Simulation summary

SrAlF5 [P21/c], O on F's site, site 4e at 0.37 0.01 0.78 by r²SCAN with HSE06 band edges → free-to-bound emission linewidth at 300 K (electron capture in charge state 0) 0.94 eV
scheelite-type LaAsO4, interstitial H (H_{i}) by r²SCAN with HSE06 band edges → emission FWHM at 300 K for hole capture in charge state -1 0.76 eV
HfTiO4 [P2/c], Al on the Ti site (AlTi) by r²SCAN with HSE06 band edges → free-to-bound emission linewidth at 300 K (electron capture in charge state 0) 0.64 eV
MgCN2 [R-3m], interstitial Cu (Cu_{i}) by r²SCAN with HSE06 band edges → emission FWHM at 300 K for hole capture in charge state -1 0.81 eV
LuBi3O6 [R-3], F on the O site (FO), Wyckoff site 18f, x = 0.02, y = 0.17, z = 0.87 by r²SCAN with HSE06 band edges → emission FWHM at 300 K for hole capture in charge state 0 0.69 eV
Mg2TeSe [I-42d], F on Te's site by r²SCAN+rVV10 with HSE06 band edges → emission FWHM at 300 K for hole capture in charge state 0 0.59 eV
ZrSiO4 [I41/amd], Nb on Zr's site by r²SCAN with HSE06 band edges → emission FWHM at 300 K for hole capture in charge state 0 0.65 eV